1. rhombohedral Co4Pd3 in R-3m: PBEsol magnetic moment 7.90 μB/formula unit
2. cubic Sc2Tc2O7 in Fd-3m: r²SCAN magnetic moment 0.00 μB/formula unit
3. orthorhombic InSbO3 in Pna21: r2SCAN+rVV10 magnetic moment 0.00 μB per formula unit
4. cubic Mn3Si in Pm-3n: r²SCAN magnetic moment per formula unit 0.00 μB
5. monoclinic Re3FeB4 in Pm: AM05 (remark: another spin order may be lower) total spin moment 1.95 μB/formula unit
6. orthorhombic Be2ReO(OH)N2 in Pmn21: r2SCAN+rVV10 net moment 0.00 μB/formula unit
7. HoAl2 in Fd-3m: r²SCAN (remark: not the ground state) net moment 4.32 μB/formula unit
8. monoclinic MnAg2Hg2 in C2/m: r²SCAN total spin moment 0.00 μB per formula unit
9. hexagonal VMoN2 in P63/mmc: r²SCAN net magnetisation per formula unit 0.00 Bohr magnetons
10. cuprite Cu2O: HSE06 magnetic moment per formula unit 0.00 μB
11. tetragonal Fe8CuGa in P4/mmm: r²SCAN magnetic moment 21.11 μB per formula unit
12. CaVSi2O7 in Cmcm: r²SCAN (remark: another spin order may be lower) magnetic moment 1.00 μB/formula unit